amorphous C38H24B20N18 at 3.118 g/cm³ | r2SCAN+rVV10 (remark: a learned potential made the glass; the glass is under strong stress) | cell pressure: 49.7 GPa
C28H40B2N8Ni (P-1, No. 2) | r2SCAN + SOC | VB spin splitting: 0.00 meV | valence-band spin-splitting constant: 0.00 eV Å | spin splitting ΔCB: 0.00 meV | k-linear conduction-band spin-splitting coefficient: 0.00 eV Å
K4PuO4 (P-1, No. 2) | r2SCAN+rVV10 | atomic volume: 24.5 Å3/atom
AgZn2AlS4 (I-42m, No. 121), lithium substituting for zinc | HSE06 hybrid DFT | (0/-1) defect level above the top of the valence band: 0.41 eV | (0/-1) defect level below the bottom of the conduction band: 2.68 eV